Calculated properties

Nb2LaO6 (P-1) | r²SCAN | total magnetic moment 0.00 μB per formula unit
L12 Pd3Y | r²SCAN | total magnetic moment 0.00 μB per formula unit
CoScSi2 (R-3m) | r²SCAN | magnetic moment 0.00 μB per formula unit
Sc2CeRb3Te6 (C2/m) | r2SCAN+rVV10 | net magnetic moment 1.00 μB/formula unit
Be4MgO5 (I-4) | r2SCAN+rVV10 | magnetic moment per formula unit 0.00 μB
TcTi4Si2B (Ima2) | r²SCAN | magnetic moment 0.00 μB per formula unit
Ag2CuTi (Pmmn) | r²SCAN | magnetic moment per formula unit 0.00 μB
Fe3Al (P63/mmc) | r²SCAN | net magnetic moment 7.34 μB/formula unit
LaCu4Si2 (Cmmm) | r²SCAN | total magnetic moment 0.00 μB/formula unit
SnAuPr (P6_3mc) | r²SCAN (remark: doubtful: the run may have ended in a false, metastable or unconverged electronic or spin state; other calculations of this phase find no net moment) | net magnetic moment 2.26 μB per formula unit
Ta2Tm2C3 (C2/m) | r²SCAN (remark: 4f moments left out) | total spin moment 0.00 μB/formula unit
Rb2NaMoCl6 (Fm-3m) | HSE06 | total magnetic moment 0.00 μB per formula unit
CuV3 (Pm-3n) | r²SCAN (remark: another spin order may be lower) | net magnetic moment 1.43 μB/formula unit
Cu5O8 (F-43m) | r²SCAN (remark: doubtful; another spin order may be lower) | total magnetic moment 5.00 μB per formula unit
SrLi2O2 (Pnma) | r²SCAN | total magnetic moment 0.00 μB/formula unit
HgCo4Mn2Ge (R-3m) | r²SCAN (remark: another spin order may be lower) | total magnetic moment 11.19 μB per formula unit
Fe2NbC2 (P-3m1) | r²SCAN | total spin moment 0.00 μB/formula unit
Pd5MgS (P4/mmm) | r²SCAN | total magnetic moment 0.00 μB per formula unit
K4Po2Te (R-3m) | r2SCAN+rVV10 | magnetic moment 0.00 μB/formula unit
AlCuRa2S4 (Fddd) | HSE06 | magnetic moment per formula unit 0.00 μB
ThCu5Sb3 (Pm) | r2SCAN+rVV10 | net magnetic moment 0.00 μB per formula unit
VCrAl (C2/m) | r²SCAN | total spin moment per formula unit 0.00 μB
alpha-AlCuCl4 | r2SCAN+D4 | net magnetic moment 0.00 μB per formula unit
CoB2O4 (C2/c) | r2SCAN+U | net moment 0.00 μB/formula unit